We ran DFT-PBEsol on Ge15Hf24V [Imm2] and found that its unit cell volume (Z = 2) is 1470 Å³.

When Li2Na2NpO5 [Cm] is calculated with MACE-MPA-0 (machine-learned potential), the unit cell volume (Z = 2) is 244.2 Å³.

When Ge [P43212] is calculated with GFN1-xTB (tight binding), the unit cell volume (12 atoms) is 268.3 Å³.

We ran DFT-PBE on laurite (RuS2) and found that its volume of the unit cell is 180.2 Å³ and its number of formula units Z is 4.

We ran DFT-HSE06 on AuGaTe2 [I-42d] and found that its volume of the conventional unit cell is 479.0 Å³ and its number of formula units Z is 4.

We ran rigid-ion Morse (force field) on ilmenite-type MnO3Sn and found that its unit cell volume (hexagonal axes, 30 atoms) is 364.8 Å³ and its volume per atom is 12.16 Å³.

When NbO8Ta2 [P-1] is calculated with DFT-r2SCAN, the conventional cell volume (Z = 2) is 293.0 Å³.

When Ba2Ca2CoMnN4 [Cm] is calculated with DFT-r2SCAN, the unit cell volume (Z = 2) is 389.2 Å³.